Simulation summary

Q: What does LDA give for barium arsenide (space group P-3m1)?
A: The volume of the conventional unit cell is 175.9 Å³ and the number of atoms in the cell is 5.

Q: What does PBE give for Ti12BCSi4 (space group P-62m)?
A: The cell volume (18 atoms) is 260.2 Å³.

Q: What does PBE give for AgBrCl4 (space group C2/c)?
A: The cell volume V (Z = 4) is 746.9 Å³.

Task: estimate the r2SCAN result for Fr2NaGdF6 (space group Fm-3m).
Answer: unit cell volume (40 atoms) 777.2 Å³ and volume per atom 19.43 Å³

Q: What does SevenNet-l3i5 (machine-learned potential) give for PdAuSb2 (space group P-3m1)?
A: The volume of the unit cell (4 atoms) is 90.90 Å³.

Task: estimate the PBEsol result for chalcopyrite InGaP2.
Answer: unit cell volume 361.0 Å³ and number of formula units Z 4

Q: What does r2SCAN0 give for Sr2ZnSn2OS6 (space group P-421m)?
A: The unit-cell volume is 594.7 Å³, the number of formula units Z is 2 and the volume per atom is 24.78 Å³.

Task: estimate the HSE06 result for Mo8CP3 (space group P422).
Answer: volume of the conventional unit cell 159.7 Å³, number of formula units Z 1 and volume per atom 13.31 Å³

Task: estimate the r2SCAN result for CsAlTh2Ti2O10 (space group P21/c).
Answer: unit-cell volume 440.3 Å³ and number of formula units Z 2

Task: estimate the PBEsol result for InB3P2As2 (space group Amm2).
Answer: unit cell volume (16 atoms) 254.3 Å³

Q: What does r2SCAN give for Ca2Ge2TeSe3 (space group Pm)?
A: The conventional cell volume (8 atoms) is 210.1 Å³.

Q: What does MACE-MPA-0 (machine-learned potential) give for paraelectric lithium niobate?
A: The volume of the unit cell (hexagonal axes, Z = 6) is 334.9 Å³ and the volume per atom is 11.16 Å³.

Q: What does PBEsol give for La3CuZn2CdSi2 (space group Amm2)?
A: The unit cell volume (Z = 2) is 385.6 Å³.

Q: What does r2SCAN give for CuInSi2SbAs3 (space group P1)?
A: The cell volume (8 atoms) is 189.4 Å³ and the volume per atom is 23.68 Å³.

Q: What does r2SCAN give for HfTaGe (space group I4/mmm)?
A: The cell volume V (12 atoms) is 218.6 Å³.

Task: estimate the HSE06 result for Mo2RuNi (space group Cmmm).
Answer: cell volume (8 atoms) 108.8 Å³

Q: What does PET-OMAD-S (machine-learned potential) give for MgZnO2 (space group R3m)?
A: The cell volume (hexagonal axes) is 142.5 Å³, the number of atoms in the cell is 12 and the volume per atom is 11.87 Å³.

Q: What does r2SCAN give for CsAgBr2Cl (space group I4/mmm)?
A: The cell volume V is 622.2 Å³ and the number of formula units Z is 4.

Q: What does r2SCAN give for Pt2WO5 (space group P1)?
A: The cell volume is 1078 Å³, the number of atoms in the cell is 80 and the volume per atom is 13.47 Å³.

Q: What does PET-OMat-S (machine-learned potential) give for Ag6CTe (space group P-6m2)?
A: The cell volume V (8 atoms) is 158.4 Å³ and the volume per atom is 19.80 Å³.

Task: estimate the r2SCAN+rVV10 result for Cs5As3O10 (space group P212121).
Answer: unit cell volume 1503 Å³ and number of atoms in the cell 72

Q: What does r2SCAN give for Y4InN5 (space group R-3m)?
A: The volume of the unit cell (hexagonal axes, Z = 3) is 426.9 Å³ and the volume per atom is 14.23 Å³.

Task: estimate the EAM (force field) result for TiPt5 (space group P2/m).
Answer: unit cell volume (Z = 1) 91.99 Å³

Q: What does MACE-MPA-0 (machine-learned potential) give for CaNi2Ge2 (space group I4/mmm)?
A: The conventional cell volume is 166.9 Å³, the number of formula units Z is 2 and the volume per atom is 16.69 Å³.